Computed values

DFT (r2SCAN) gives tetragonal Sc$_{2}$TiGaC in No. 123 a Re ε$_{r}$ at 633 nm wavelength of 15 and an optical dielectric constant (imaginary part, 633 nm) of 21.
DFT (r2SCAN) gives hexagonal CoNiP a Re ε$_{r}$ at 633 nm wavelength of 6.7 and an optical dielectric constant (imaginary part, 633 nm) of 21.
DFT (r2SCAN) predicts that Y3Rh8Sn in R3m has a Re ε$_{r}$ at 633 nm wavelength of -16 and an optical dielectric constant (imaginary part, 633 nm) of 28.
DFT (r2SCAN) predicts that orthorhombic BaMg$_{4}$Ag in No. 51 has a Re ε$_{r}$ at 633 nm wavelength of -12 and an optical dielectric constant (imaginary part, 633 nm) of 16.
DFT (r2SCAN) predicts that tetragonal HfTi$_{3}$Mn$_{4}$ in No. 123 has a Re ε$_{r}$ at 633 nm wavelength of 2.1 and an optical dielectric constant (imaginary part, 633 nm) of 10.
DFT (r2SCAN) predicts that orthorhombic HfCrFe in No. 74 has a Re ε$_{r}$ at 633 nm wavelength of 1.0 and an optical dielectric constant (imaginary part, 633 nm) of 31.
DFT (r2SCAN) gives hexagonal Y$_{3}$Rh$_{2}$IrIn$_{3}$ in No. 189 a Re ε$_{r}$ at 633 nm wavelength of 0.84 and an optical dielectric constant (imaginary part, 633 nm) of 13.
DFT (r2SCAN) predicts that tetragonal Zr$_{4}$NiGe in No. 97 has a Re ε$_{r}$ at 633 nm wavelength of -5.7 and an optical dielectric constant (imaginary part, 633 nm) of 15.
DFT (r2SCAN) gives hexagonal Sc$_{2}$PdSi$_{3}$ in No. 191 a Re ε$_{r}$ at 633 nm wavelength of 3.5 and an optical dielectric constant (imaginary part, 633 nm) of 23.
DFT (r2SCAN) predicts that tetragonal Hf$_{4}$N$_{3}$ in No. 139 has a Re ε$_{r}$ at 633 nm wavelength of -6.6 and an optical dielectric constant (imaginary part, 633 nm) of 15.
DFT (r2SCAN) predicts that SrPd3Ge2 in Imma has a Re ε$_{r}$ at 633 nm wavelength of 3.4 and an optical dielectric constant (imaginary part, 633 nm) of 17.
DFT (r2SCAN) gives tetragonal Nb$_{14}$AlSn in No. 123 a Re ε$_{r}$ at 633 nm wavelength of -7.7 and an optical dielectric constant (imaginary part, 633 nm) of 25.
r²SCAN+rVV10 gives La2Au3As3 in P63/mcm a Re ε$_{r}$ at 633 nm wavelength of 14 and an optical dielectric constant (imaginary part, 633 nm) of 23.
DFT (r2SCAN) predicts that orthorhombic HfZr$_{2}$Rh$_{2}$CuAl$_{3}$ in No. 38 has a Re ε$_{r}$ at 633 nm wavelength of 1.0 and an optical dielectric constant (imaginary part, 633 nm) of 25.
DFT (r2SCAN) gives tetragonal Sr$_{2}$LaAu$_{2}$ in No. 127 a Re ε$_{r}$ at 633 nm wavelength of -6.8 and an optical dielectric constant (imaginary part, 633 nm) of 12.
DFT (r2SCAN) predicts that tetragonal Ta$_{3}$Mn in No. 123 has a Re ε$_{r}$ at 633 nm wavelength of 0.03 and an optical dielectric constant (imaginary part, 633 nm) of 24.
DFT (r2SCAN) gives Zr6RuZn5 in Cmmm a Re ε$_{r}$ at 633 nm wavelength of 3.4 and an optical dielectric constant (imaginary part, 633 nm) of 27.
DFT (r2SCAN) predicts that Mo3Al2Si4 in C2 has a Re ε$_{r}$ at 633 nm wavelength of 18 and an optical dielectric constant (imaginary part, 633 nm) of 15.
DFT (r2SCAN) gives monoclinic YBC in No. 12 a Re ε$_{r}$ at 633 nm wavelength of -0.60 and an optical dielectric constant (imaginary part, 633 nm) of 8.8.
DFT (r2SCAN) gives rhombohedral Zr$_{2}$GaC in No. 166 a Re ε$_{r}$ at 633 nm wavelength of 3.0 and an optical dielectric constant (imaginary part, 633 nm) of 18.
DFT (r2SCAN) predicts that tetragonal Y$_{2}$InSn$_{2}$ in No. 127 has a Re ε$_{r}$ at 633 nm wavelength of 0.36 and an optical dielectric constant (imaginary part, 633 nm) of 20.
r²SCAN+rVV10 predicts that rhombohedral Sb$_{4}$Te$_{2}$S in No. 166 has a Re ε$_{r}$ at 633 nm wavelength of 20 and an optical dielectric constant (imaginary part, 633 nm) of 36.
r²SCAN+rVV10 gives hexagonal BaZn$_{3}$Sb$_{3}$ in No. 176 a Re ε$_{r}$ at 633 nm wavelength of 11 and an optical dielectric constant (imaginary part, 633 nm) of 4.0.
DFT (r2SCAN) gives hexagonal MgNi$_{2}$Cu$_{3}$ in No. 191 a Re ε$_{r}$ at 633 nm wavelength of -4.7 and an optical dielectric constant (imaginary part, 633 nm) of 14.
DFT (r2SCAN) predicts that orthorhombic V$_{12}$Rh$_{3}$Pt in No. 47 has a Re ε$_{r}$ at 633 nm wavelength of -14 and an optical dielectric constant (imaginary part, 633 nm) of 42.
DFT (r2SCAN) gives hexagonal CaNi$_{4}$B in No. 191 a Re ε$_{r}$ at 633 nm wavelength of -5.2 and an optical dielectric constant (imaginary part, 633 nm) of 18.
DFT (r2SCAN) gives tetragonal RhPtSn$_{4}$ in No. 123 a Re ε$_{r}$ at 633 nm wavelength of 3.1 and an optical dielectric constant (imaginary part, 633 nm) of 19.
DFT (r2SCAN) gives orthorhombic PdTi$_{6}$N$_{4}$ in No. 63 a Re ε$_{r}$ at 633 nm wavelength of -3.9 and an optical dielectric constant (imaginary part, 633 nm) of 17.
DFT (r2SCAN) gives orthorhombic La$_{3}$Au$_{2}$Ga$_{3}$ in No. 63 a Re ε$_{r}$ at 633 nm wavelength of -0.67 and an optical dielectric constant (imaginary part, 633 nm) of 17.
DFT (r2SCAN) predicts that tetragonal Mn$_{2}$RhPt in No. 139 has a Re ε$_{r}$ at 633 nm wavelength of 16 and an optical dielectric constant (imaginary part, 633 nm) of 40.
DFT (r2SCAN) predicts that tetragonal Hf$_{2}$ZrBi in No. 123 has a Re ε$_{r}$ at 633 nm wavelength of 10 and an optical dielectric constant (imaginary part, 633 nm) of 19.
DFT (r2SCAN) predicts that MgRu2Sn in Fm-3m has a Re ε$_{r}$ at 633 nm wavelength of 4.7 and an optical dielectric constant (imaginary part, 633 nm) of 7.9.